{"formula": "In1.25La0.75O3", "sg": "Ia-3", "case": "random alloy", "xc": "hybrid DFT (HSE06)", "calculated band gap [eV]": 3.26}
{"formula": "cubic BaHfS3", "xc": "r²SCAN+rVV10", "calculated band gap [eV]": 0.98}
{"formula": "InSiS3", "sg": "R-3", "xc": "GW (G0W0 from r²SCAN)", "calculated band gap [eV]": 2.91}
{"formula": "Sr2NF", "sg": "Fd-3m", "xc": "WC", "calculated band gap [eV]": 1.40}
{"formula": "AuGaCl4", "sg": "P-1", "case": "on the lattice of HgGaCl4", "xc": "HSE06+D3(BJ)", "calculated band gap [eV]": 3.30}
{"formula": "KNbSBr4", "sg": "C2", "xc": "HSE06+D3", "calculated band gap [eV]": 2.51}
{"formula": "Tl2CuNpCl8", "sg": "P2/m", "xc": "hybrid DFT (HSE06)", "calculated band gap [eV]": 1.79}
{"formula": "RbIrSe2", "sg": "R3m", "xc": "hybrid DFT (HSE06)", "calculated band gap [eV]": 1.96}
{"formula": "CuZn3Te4", "sg": "P-43m", "case": "+1% biaxial strain in the (110) plane", "xc": "hybrid DFT (HSE06)", "calculated band gap [eV]": 0.00}
{"formula": "beta-Ga2O3", "sg": "C2/m", "case": "+2.4% biaxial strain in the (100) plane, other dimensions held", "xc": "B3PW91", "calculated band gap [eV]": 4.01, "observed": "unstrained Ga2O3 (C2/m): band gap = 4.8 eV (approximate)"}
{"formula": "Pb3Sn2Se5", "sg": "I4/mmm", "xc": "hybrid DFT (HSE06)", "calculated band gap [eV]": 0.20}
{"formula": "Au2HgGeS2Se2", "sg": "C2", "xc": "DFT (LDA)", "calculated band gap [eV]": 0.81}
{"formula": "SrNiHf2N4", "sg": "Cmcm", "xc": "hybrid DFT (HSE06)", "calculated band gap [eV]": 0.00}
{"formula": "TeS2", "sg": "C2", "case": "under 4 GPa", "xc": "hybrid DFT (HSE06)", "calculated band gap [eV]": 1.34}
{"formula": "C26H20Mn2N4O12P2", "sg": "P-1", "xc": "hybrid DFT (HSE06)", "calculated band gap [eV]": 2.88}
{"formula": "Ba3NiO4", "sg": "R-3c", "xc": "hybrid DFT (HSE06)", "calculated band gap [eV]": 3.48}
{"formula": "Ta4MoIr3", "sg": "I4/mmm", "xc": "hybrid DFT (HSE06)", "calculated band gap [eV]": 0.00}
{"formula": "PdZrF6", "sg": "Fm-3m", "xc": "hybrid DFT (HSE06)", "calculated band gap [eV]": 4.53}
{"formula": "C13H17N3O", "sg": "P2_1", "xc": "hybrid DFT (HSE06)", "calculated band gap [eV]": 4.68}
{"formula": "ScWO4", "sg": "Cmmm", "case": "using the DyWO4 cell parameters", "xc": "hybrid DFT (HSE06)", "remark": "doubtful: the cells may be in different spin or electronic states, so their differences needn't come from the stated change", "calculated band gap [eV]": 0.00}
{"formula": "Sr(OH)I", "sg": "C2/m", "xc": "hybrid DFT (HSE06)", "calculated band gap [eV]": 4.93}
{"formula": "Mn5SiC", "sg": "Cmcm", "xc": "DFT (r2SCAN)", "calculated band gap [eV]": 0.00}
{"formula": "VSn", "sg": "P6/mmm", "xc": "r²SCAN-L", "calculated band gap [eV]": 0.00}
{"formula": "Cs4AsP5", "sg": "Cm", "xc": "GW (G0W0 from r²SCAN)", "calculated band gap [eV]": 2.02}